r2SCAN meta-GGA run on ZnInAsTe [R3m] finished: density ρ = 5.56 g/cc, decomposition energy ΔEd (compound minus competing phases) = 10 meV/atom, cohesive energy per atom = 2.72 eV/atom